Calculated properties

CuSeO4 (space group P4/n) by DFT (r2SCAN) => D_calc 3.87 g cm⁻³, formation energy ΔE_cp relative to the most competing phases 43 meV/atom, atomisation energy per atom 3.61 eV/atom